First-principles data

## NaBe2(BO3)Cl2 (space group R32, No. 155)
r2SCAN+rVV10 results
compression modulus: 60 GPa